Calculated properties

crystal & symmetry & method & plasma frequency ω$_{p}$ [eV] & root-mean-square Fermi velocity [×10⁵ m/s] & ρ$_{0λ}$ product [×10⁻¹⁶ Ω m²] & lowest Drude plasma frequency [eV] & max. plasma freq. [eV] & ρλ product along the best axis [×10⁻¹⁶ Ω m²] \\
\hline
BaPdCuSn$_{2}$ & #119 & DFT-r2SCAN & 4.66 & 6.34 & 15.6 & 4.57 & 4.83 & 15.1 \\